DFT results

With r²SCAN shifted to the HSE06 gap, we obtain for Na3Cu2IrO6 in C2/m a refractive index in the long-wavelength limit of 4.29, an electronic part of the relative permittivity (ε$_{el}$) of 18.4, a zero-frequency electronic birefringence Δn(0) of 2.628, a 589 nm birefringence of 1.508, a photon energy hν at the 1 per micron onset of direct absorption of 0.50 eV and a computed energy difference ΔE (absorption onset minus band gap) of 0.09 eV.
Calculations on a Li interstitial in Hg(NO$_{3}$)(OH) in No. 14 (host decomposition products as atomic reservoirs) with r²SCAN+rVV10 with HSE06 band edges (remark: further charges may be stable) yield a defect formation energy of the +1 charge state for E$_{F}$ at the valence band edge of -1.06 eV.
With r2SCAN, we obtain for La3CoIn3Si2 in P-62m a G of 46.2 GPa, a Young modulus of 114 GPa, a Poisson's ratio of 0.23, a density of 6.74 g cm⁻³, a bulk modulus of 70.6 GPa and a universal anisotropy of 0.39.
Calculations on a vacancy on the Ca sublattice in Ca$_{2}$HfO$_{4}$ in No. 55 with HSE06 yield a transition level ε(+1/+2) measured from the VBM of 0.69 eV and a transition level ε(+1/+2) measured down from the CBM of 4.78 eV.
Calculations on Sr$_{2}$Mn$_{2}$O$_{4}$Te in No. 62 with r2SCAN yield a conduction-band density-of-states effective mass of 2.9 m_0, a CB effective density of states at 300 K of 1.2e+20 cm^-3, a separation between the lowest conduction band and the next one of the same spin of 0.16 eV, an effective mass of a hole (m*$_{h}$) of 0.73 m_0, a hole density-of-states effective mass of 2.0 m_0 and an effective density of states in the valence band at 300 K of 7e+19 cm^-3.
Calculations on SrB$_{2}$Se$_{4}$ in No. 9 with r2SCAN yield an effective mass of electrons at an angle of 11° to [10$\bar{1}$] of 0.77 m_0, an effective mass of electrons at an angle of 16° to [101] of 1.7 m_0 and an electron mass parallel to the b-axis of 1.9 m_0.
With r²SCAN+rVV10, we obtain for ZnMnTe2 in P-4m2 a Mn spin moment magnitude (with SOC) of 4.30 μ_B.
With HSE06 + spin-orbit coupling, we obtain for AgP2 in P21/c an undoped Seebeck coefficient along the best-conducting direction at 600 K of 266 μV/K, an undoped Seebeck coefficient along the best-conducting direction at 900 K of 200 μV/K, a 600 K undoped thermopower along the axis of second-highest σ of 184 μV/K, a 900 K undoped thermopower along the axis of second-highest σ of 130 μV/K, an undoped Seebeck coefficient along the third-best conducting direction at 600 K of -527 μV/K and an undoped Seebeck coefficient along the third-best conducting direction at 900 K of -215 μV/K.
With r²SCAN+rVV10, we obtain for ZrSe2 in P63/mmc an E$_{hull}$ of 86 meV atom⁻¹, an E$_{coh}$ of 5.28 eV per atom and a density of 5.43 g cm⁻³. In experiments on ZrSe2 (P-3m1), the cohesive energy is 5.09 eV per atom (heats of formation). In experiments on ZrSe2 (hexagonal, P-3m1), the density is 5.48 g/cm³.
With PBEsol, we obtain for the (11$\bar{2}$0) face of Ba$_{2}$Pd$_{6}$GaAl in No. 148 (10.0 Å thick) a mean distance to the closest neighbouring atom of 2.572 Å, a separation of the film's two opposite outermost atomic planes of 9.538 Å and a minimum atomic pair distance r$_{min}$ of 2.421 Å.
With PBEsol, we obtain for AlB2-type CrB$_{2}$ in No. 191 a density of 5.45 g cm⁻³, a ΔE vs. competing phases of 80 meV atom⁻¹ and a density of states at the Fermi energy of 0.51 per eV per atom. As measured, CrB2 (P6/mmm) has a density of 5.2 g/cm³ (theoretical density).
With r2SCAN, we obtain for CdMoF$_{6}$ in No. 148 (lattice parameters set to ZnMoF$_{6}$ values) a lowest optical phonon frequency at Γ (imaginary shown as negative) of 93.63 cm^-1.
With r²SCAN shifted to the HSE06 gap, we obtain for NaAuF5 in P-1 a refractive index (589 nm, 45° from c) of 1.66, an index of refraction at 589 nm along a principal axis tilted 34° from a of 1.70 and a refractive index at 589 nm in a direction 42° from the b axis of 1.76.
Calculations on the Ba_Ge–Ge_Ba double antisite in BaGe$_{2}$O$_{5}$ in No. 64 (charge: 0) with r2SCAN (remark: ends as another defect, in which an exchanged atom lies far from the site that it was given) yield an energy cost of swapping two nearby atoms of 7.97 eV.
Calculations on Gd$_{11}$Y$_{5}$O$_{24}$ in No. 5 with r2SCAN yield a maximum phonon wavenumber of 587 cm^-1, a maximum longitudinal phonon frequency at the Gamma point of 581 cm^-1, a phonon band center of 297 cm^-1, a Debye temp. (from avg. phonon frequency) of 570 K, a width of the largest phonon bandgap of 40 cm^-1 and a zero-point energy of 55.3 meV atom⁻¹.
Calculations on MoNi3 in Pmmn (at 600 K) with r2SCAN (remark: metallic, and in good metals electrons carry most of the heat; by r2SCAN, their part is 34 W/(m K) at 300 K; the lattice part leaves out scattering by electrons, so may be too high) yield a lattice thermal conductivity (κ$_{l}$) along [100] of 9.0 W m⁻¹ K⁻¹, a b-axis lattice thermal conductivity of 9.5 W m⁻¹ K⁻¹ and a phonon thermal conductivity parallel to c of 7.8 W m⁻¹ K⁻¹.
Calculations on a Bi-on-Sn substitution (site 2 of 3) in La$_{2}$Pd$_{3}$TiSn$_{4}$ in No. 21 (1 in every 12 substituted) with r²SCAN+SOC yield an electronic DOS in a window of about ±0.4 eV centered on the Fermi energy of 0.510 states/eV per atom.
Calculations on amorphous Si53Al39Ti8 oxide with a learned potential yield a density of 2.441 g cm⁻³, a number density n of 70.944 atoms/nm³ and an average coordination number of the cations of 4.143.
Calculations on Cs$_{2}$Hg$_{3}$Se$_{4}$ in No. 72 with r²SCAN+rVV10 yield a conduction-band density-of-states effective mass of 0.24 m_0, a CB effective density of states at 300 K of 2.9e+18 cm^-3, a spacing of the two lowest CBs of 0.64 eV, an effective mass of a hole (m*$_{h}$) of 2.7 m_0, a hole density-of-states effective mass of 4.7 m_0 and an effective density of states in the valence band at 300 K of 2.5e+20 cm^-3.
Calculations on K$_{6}$AlVO$_{6}$ in No. 8 with r²SCAN+U yield a computed lowest direct bandgap of 1.13 eV.
With r2SCAN, we obtain for EuNiH$_{3}$ in No. 221 a volume of 9 Å^3/atom.
Calculations on the (01$\bar{1}$2) face of delafossite CuInO$_{2}$ in No. 166 (top layer O, then CuIn) with r2SCAN yield a surface relaxation Δz of the outer O atoms (relative to the slab center, outward positive) of -0.04 Å.
Calculations on VRuRh$_{2}$ in No. 123 with r2SCAN yield an unscreened plasma energy of the conduction electrons of 6.37 eV, a minimum Drude plasma frequency over polarization directions of 6.09 eV, a lowest plasmon energy ħω_pl of 9.61 eV, a −Re(ε)/Im(ε) at a wavelength of 633 nm of 0.07, a solar absorptance of an opaque sample of 27 % and a luminous transmittance of a 10 nm thick film of 5 %.
Calculations on SrAg$_{6}$Al$_{6}$ in No. 71 with r2SCAN yield an elastic stiffness C11 of 133 GPa, an elastic stiffness C12 of 60.2 GPa, an elastic stiffness C13 of 57.1 GPa, an elastic stiffness C22 of 167 GPa, an elastic stiffness C23 of 41.2 GPa and an elastic stiffness C33 of 152 GPa.
Calculations on Zr$_{3}$NiIr$_{2}$ZnIn$_{2}$ in No. 38 with r2SCAN yield a Zr 4d PDOS per atom integrated over occupied states of 3.1, a mean energy of the filled zirconium 4d states measured from the Fermi level of -2.52 eV, a Ni 3d PDOS per atom integrated over occupied states of 8.9, a mean energy of the filled nickel 3d states measured from the Fermi level of -1.78 eV, an Ir 5d PDOS per atom integrated over occupied states of 8.0 and a mean energy of the filled iridium 5d states measured from the Fermi level of -3.03 eV.
With r2SCAN, we obtain for the (211) face of Pt$_{8}$Al in No. 139 a work function φ of 5.1 eV.
Calculations on ZnRhTeO$_{6}$ in No. 163 with r2SCAN yield an ω$_{p}$ of 1.25 eV, a root mean square (RMS) electron velocity on the Fermi surface of 1.28 ×10⁵ m/s, a resistivity–mean free path product (ρλ) of 43.0 ×10⁻¹⁶ Ω m², a smallest intraband plasma frequency of 0.98 eV, a max. plasma freq. of 1.36 eV and a ρλ along the most favorable axis of 38.8 ×10⁻¹⁶ Ω m².
Calculations on Ir2HfGa in P4/mmm with r2SCAN yield an ε$_{2}$ at 0.5 eV excluding the intraband (Drude) term of 10, an ε$_{2}$ at 0.75 eV excluding the intraband (Drude) term of 9.5, an ε$_{2}$ at 1 eV excluding the intraband (Drude) term of 10, an ε$_{2}$ at 1.25 eV excluding the intraband (Drude) term of 13, an ε$_{2}$ at 1.5 eV excluding the intraband (Drude) term of 21 and an ε$_{2}$ at 2 eV excluding the intraband (Drude) term of 13.
With r²SCAN + spin-orbit coupling, we obtain for p-type conduction in Ca$_{2}$MgBi$_{2}$ in No. 36 (remark: The undoped crystal's own electrons and holes change the coefficient by 10 μV/K or more up to 10¹⁸ per cm³ at 300 K, up to 10¹⁹ at 600 K and up to 10¹⁹ at 900 K, and the second set's often at heavier doping and lower temperature too. Those values, of which some even have their sign reversed, hang on the gap, and on giving electrons and holes the same relaxation time. r2SCAN usually makes a gap too narrow. HSE06 gives these bands a gap of 0.20 eV) a thermopower at 900 K for a doping level of 1e+18 cm⁻³ of -9 μV/K, a thermopower at 900 K for a doping level of 1e+19 cm⁻³ of 77 μV/K and a thermopower at 900 K for a doping level of 1e+20 cm⁻³ of 135 μV/K.
With PBEsol, we obtain for RuCo$_{5}$ in No. 65 a volume of 11 Å^3/atom.
Calculations on La$_{4}$Cu$_{4}$O$_{4}$Se$_{3}$S in No. 99 with r2SCAN yield an E$_{hull}$ of 0.0 meV atom⁻¹, an E$_{coh}$ of 5.56 eV per atom and a density of 6.64 g cm⁻³.
With AM05, we obtain for the (110) face of Sr$_{2}$OsH$_{6}$ in No. 225 (8.0 Å thick) an E$_{vac}$ − E$_{VBM}$ of 3.4 eV.